Calculated properties

Sn2STe (Cm)
functional: HSE06
cell volume: 234.5 Å³
number of formula units Z: 2
volume per atom: 29.31 Å³

Hf2Rh3 (I4/mmm, no. 139)
functional: PET-MAD-S 1.6 (machine-learned potential)
unit cell volume: 166.0 Å³
number of atoms in the cell: 10

BRu3Ta (Pm-3m, no. 221)
functional: SevenNet-0 (machine-learned potential)
cell volume V: 67.74 Å³
number of atoms in the cell: 5

PbSe2Ta (P-6m2, no. 187)
functional: PW91
unit cell volume (Z = 1): 99.43 Å³

IrMo3Ta4 (Pmmm, no. 47)
functional: r2SCAN
volume of the unit cell (Z = 1): 131.8 Å³

AlAuHf (Pnma, no. 62)
functional: r2SCAN
volume of the conventional unit cell: 215.6 Å³
number of atoms in the cell: 12

Mg4MnSTe4 (I-4, no. 82)
functional: r²SCAN+rVV10
conventional cell volume (20 atoms): 609.2 Å³

cubic O4SnW
functional: PBEsol
volume of the unit cell: 390.5 Å³
number of atoms in the cell: 24
volume per atom: 16.27 Å³

CdSSeZn (Pmm2, no. 25)
functional: PBEsol
conventional cell volume: 93.91 Å³
number of formula units Z: 1

4H-ZnSe (P63mc)
functional: Stillinger-Weber (force field)
unit cell volume: 182.2 Å³
number of formula units Z: 4

CdGa39N40 (I-4)
functional: r2SCAN
unit cell volume: 1837 Å³
number of formula units Z: 2
volume per atom: 11.48 Å³

MnZn5 (P-62m, no. 189)
functional: r2SCAN
cell volume (Z = 1): 85.08 Å³
volume per atom: 14.18 Å³

Al2NP (P3m1)
functional: PBE
conventional cell volume (Z = 1): 61.04 Å³
volume per atom: 15.26 Å³

HfPt2Cu (P4/mmm)
functional: HSE06
volume of the conventional unit cell (Z = 1): 62.36 Å³
volume per atom: 15.59 Å³

NaO2Cl (Cmcm)
functional: r2SCAN
unit cell volume: 237.2 Å³
number of atoms in the cell: 16

monoclinic lithium metaborate
functional: r2SCAN
unit-cell volume: 148.2 Å³
number of atoms in the cell: 16

AsGa3Sb2 (I-4m2, no. 119)
functional: PBEsol
unit cell volume (12 atoms): 318.6 Å³

WN (P-62m)
functional: PBEsol
volume of the conventional unit cell (6 atoms): 64.71 Å³
volume per atom: 10.78 Å³

BBe2Mo2N5 (R3m, no. 160)
functional: r2SCAN
unit-cell volume (hexagonal axes): 246.3 Å³
number of formula units Z: 3
volume per atom: 8.210 Å³

AlNbO6Pb2 (Pmm2, no. 25)
functional: r2SCAN
cell volume: 123.1 Å³
number of atoms in the cell: 10
volume per atom: 12.31 Å³

CoZn (Pm-3m, no. 221)
functional: r2SCAN
unit-cell volume (2 atoms): 23.29 Å³

P4PdSn3 (Pc, no. 7)
functional: SevenNet-l3i5 (machine-learned potential)
conventional cell volume: 394.6 Å³
number of formula units Z: 2
volume per atom: 24.66 Å³

Ga5N4Sb (Imm2, no. 44)
functional: r2SCAN
unit cell volume (20 atoms): 277.2 Å³

As2BiCd3Sb (P-6m2, no. 187)
functional: LDA
conventional cell volume (Z = 1): 225.8 Å³